First-principles data

Within r2SCAN+rVV10, tetragonal NaMgAs (space group P4/nmm) is found to have a cell volume (6 atoms) of 135.7 Å³.
Mg2TiSnO6 (space group R3) was studied in rigid-ion Morse (force field), where its cell volume (hexagonal axes, Z = 3) equals 330.0 Å³.
Within r²SCAN, monoclinic Ga4AlN2AsP2 (space group Pm) is found to have a cell volume of 339.8 Å³ and a number of atoms in the cell of 20.
Within r²SCAN, rhombohedral Eu6TaO12 (space group R-3) is found to have a cell volume (hexagonal axes, Z = 3) of 809.4 Å³.
Within DFT-LDA, rhombohedral Ga5P2As3 (space group R3m) is found to have a cell volume (hexagonal axes) of 629.9 Å³ and a number of formula units Z of 3.
rhombohedral Ag2MnSnBr6 (space group R-3) was studied in GGA-PBEsol, where its cell volume (hexagonal axes) equals 817.0 Å³, its number of formula units Z equals 3 and its volume per atom equals 27.23 Å³.
CuIn3Sb2Se2 (space group P-4m2) was studied in r2SCAN+rVV10, where its cell volume (8 atoms) equals 233.4 Å³.
L12 PdPt3 was studied in PET-OMAD-S (machine-learned potential), where its cell volume (Z = 1) equals 59.34 Å³.
KCuTe (space group Cmcm) was studied in GGA-PBEsol, where its cell volume (12 atoms) equals 481.8 Å³ and its volume per atom equals 40.15 Å³.
monoclinic YMg5Ag6 (space group P2/m) was studied in r²SCAN, where its cell volume equals 230.5 Å³ and its number of atoms in the cell equals 12.
Within MS0, rhombohedral Mg2LuBiO6 (space group R3) is found to have a cell volume (hexagonal axes, 30 atoms) of 361.0 Å³ and a volume per atom of 12.03 Å³.
β-MoB2 (space group R-3m) was studied in r²SCAN, where its cell volume (hexagonal axes, Z = 6) equals 164.2 Å³ and its volume per atom equals 9.120 Å³.
Within rev-vdW-DF2, In3Te4 (space group R-3m) is found to have a cell volume (hexagonal axes, Z = 3) of 652.1 Å³.
Within SCAN+rVV10, tetragonal PdAgSn4 (space group P4/mmm) is found to have a cell volume of 141.2 Å³ and a number of formula units Z of 1.
Within r²SCAN, cubic Cs2GeF6 (space group Fm-3m) is found to have a cell volume of 723.2 Å³, a number of atoms in the cell of 36 and a volume per atom of 20.09 Å³.
Within PET-OMat-S (machine-learned potential), monoclinic MoRuPt4Si6 (space group Pm) is found to have a cell volume (Z = 1) of 177.8 Å³.